Calculated properties

LaZn3P3 (space group #194) / r2SCAN / field gradient Vzz (La): 2.65 ×10²¹ V/m² / field gradient's asymmetry (La): 0.00 / quadrupole coupling size (La): 13.2 MHz / highest NQR line (La): 2.83 MHz
Ba2Ca(HPO4)2(H2PO4)2 (space group P21/c) / r2SCAN / field gradient Vzz (Ba): 7.29 ×10²¹ V/m² / field gradient's asymmetry (Ba): 0.82 / quadrupole coupling size (Ba): 41.6 MHz / highest NQR line (Ba): 23.0 MHz / field gradient Vzz (Ca): -2.02 ×10²¹ V/m² / field gradient's asymmetry (Ca): 0.35